compound & symmetry & method & orbital contribution to the Co magnetic moment with spins oriented along the a axis [μ_B] \\
\hline
Ti2Co & Fd-3m & r2SCAN with spin–orbit coupling & 0.029 \\